First-principles data

cesium rubidium silver telluride CsRbAg6Te4 [No. 12]
functional: r2SCAN
volume of the unit cell: 911.0 Å³
number of atoms in the cell: 24

ruthenium palladium nickel germanide RuPdNi2Ge2 [No. 99]
functional: MS1
conventional cell volume (Z = 1): 77.59 Å³

rock-salt SnTe [Fm-3m]
functional: r2SCAN
conventional cell volume: 259.1 Å³
number of atoms in the cell: 8

CSi3 [No. 63]
functional: PBEsol
volume of the unit cell (16 atoms): 234.8 Å³

bismuth rhenium oxide BiReO4 [No. 63]
functional: r2SCAN
unit-cell volume (Z = 4): 318.7 Å³

γ-Nb4N3 [No. 139]
functional: PET-MAD-S 1.6 (machine-learned potential)
volume of the unit cell (14 atoms): 167.4 Å³

tantalum iron carbide Ta2FeC2 [No. 127]
functional: PBE
unit cell volume: 108.8 Å³
number of formula units Z: 2

cubic BAs [No. 216]
functional: PET-OMat-S+D3(BJ) (machine-learned potential)
cell volume (8 atoms): 108.7 Å³

B5AlN5P [No. 156]
functional: MACE-MPA-0 (machine-learned potential)
unit cell volume: 90.90 Å³
number of atoms in the cell: 12

H2Cd2SiO5 [No. 44]
functional: r2SCAN
cell volume V (Z = 4): 561.2 Å³

Hg3ZnS4 [Amm2]
functional: Stillinger-Weber (force field)
unit cell volume (16 atoms): 379.9 Å³

SiSn [No. 225]
functional: optB88-vdW
cell volume V: 190.2 Å³
number of formula units Z: 4
volume per atom: 23.78 Å³

bromellite (BeO)
functional: r2SCAN
unit cell volume: 27.52 Å³
number of atoms in the cell: 4
volume per atom: 6.880 Å³

Pb-Sn compound PbSn [No. 123]
functional: r2SCAN
unit cell volume: 61.97 Å³
number of formula units Z: 1
volume per atom: 30.98 Å³

Zr-Co-Au compound Zr3Co2Au [No. 123]
functional: PBEsol
cell volume (Z = 1): 99.97 Å³

MgIn5Ga [P4/mmm]
functional: r2SCAN
volume of the conventional unit cell: 173.7 Å³
number of atoms in the cell: 7

Ba2Ag3Se2S2 [No. 139]
functional: vdW-DF-cx
unit cell volume (Z = 2): 441.0 Å³

sodium strontium lead oxide Na2Sr2PbO5 [No. 12]
functional: r2SCAN
cell volume (Z = 4): 600.8 Å³

Cu-Sn-Bi compound CuSnBi [No. 186]
functional: r2SCAN
unit cell volume: 148.7 Å³
number of formula units Z: 2

NaSi(CN2)N [No. 61]
functional: r2SCAN
volume of the unit cell (Z = 8): 611.5 Å³
volume per atom: 12.74 Å³

Co-Pt-Ni-Cu compound Co2PtNiCu4 [No. 156]
functional: MACE-MPA-0 (machine-learned potential)
unit cell volume: 98.13 Å³
number of formula units Z: 1
volume per atom: 12.27 Å³

Pd-Ag compound Pd3Ag [No. 12]
functional: vdW-DF2
cell volume: 140.9 Å³
number of atoms in the cell: 8

rutile-type RuO2
functional: MACE-MPA-0 (machine-learned potential)
unit cell volume: 65.83 Å³
number of formula units Z: 2
volume per atom: 10.97 Å³

Zn2Si2P3As [No. 5]
functional: HSE06
volume of the unit cell: 315.2 Å³
number of atoms in the cell: 16